Simulation summary

crystal; symmetry; case; theory; cleaving energy [J/m^2]
H2P2ZrO6; P-3; sheet, 1 ML; PET-OMat-S+D3(BJ) (machine-learned potential); 0.40
Sb2SeTe2; C2/m; sheet, 2-layer; SevenNet-l3i5+D3(BJ) (machine-learned potential); 0.43